DFT results

[VASP (PBEsol with hybrid band edges)] sodium-doped SnS containing 50 mol% SnSe, with a dopant concentration of 10^19.6 cm⁻³, grown at 625 °C and anion share 0.7: log10 of the holes per cm³ = 19.63, log10 of the compensating charge per cm³ = 15.61, log10 of the solubility per cm³ = 20.28, supersaturation = -0.277 eV
[r²SCAN] quadruple perovskite AgCu3O12V4: largest atomic moment = 0.53 μB, magnetisation = 0.00 T, size of the spin polarisation at Fermi level = 100 %
[r²SCAN] orthorhombic Eu3F5H (space group Amm2): volume = 14.6 Å³/atom
[PBEsol+DMFT at 600 K] monoclinic FeLa2O6Pd (space group C2/m), double counting: following, kelvin: 600: magnetic ions' share of the states at the poorer edge of the gap by DMFT, taken as 0 if there is no gap or a wide band sets it = 0.0 %
[GGA-PBE] trigonal AlGa2P3(11-20) slab (space group P3m1), slab thickness = 9.7 Å: calculated smallest direct gap = 1.323 eV
[GGA-PBE] Al2PAs (space group P-4m2), -1% biaxial strain in the (001) plane: calculated band gap = 1.23 eV
[GGA-PBEsol] cubic CaF2: bulk modulus = 87 GPa; vs expt.: bulk modulus = 86 GPa (fluorite, equation of state)
[r2SCAN+rVV10] cubic AuI6Rb2Sc (space group Fm-3m): mean electron mass = 0.41 m_e
[DD-r2SCANH with spin-orbit coupling] Ba3SiO3 (space group Cmcm): excess of the least direct gap over the band gap by DD-r2SCANH = 0.06 eV
[GGA-PBEsol] TbHg (space group Pm-3m): mean linear thermal expansion at 300 K in the full quasi-harmonic approximation by PBEsol = 14.2 10⁻⁶/K, share of the other modes' expansion at 300 K that stiffening modes cancel, by PBEsol = 5 %, mismatch with 21 × 10⁻⁶/K of the mean linear thermal expansion at 300 K by PBEsol = 8.0 10⁻⁶/K
[GGA-PBEsol] zinc-blende AlP (space group F-43m): mean lattice thermal conductivity at 300 K = 84.24 W/(m K), mean lattice thermal conductivity at 300 K with a single isotope of each element = 84.24 W/(m K); vs expt.: thermal conductivity = 92 W/(m K) (sphalerite, 300 K)
[HSE] monoclinic ordered Cs0.5Na1.5O (space group C2/m): calculated band gap = 2.70 eV